First-principles data

With hybrid DFT (HSE06), we obtain for monoclinic LiAgMgGaAlS₅ [#4] a unit cell volume (20 atoms) of 423.8 Å³ and a volume per atom of 21.19 Å³.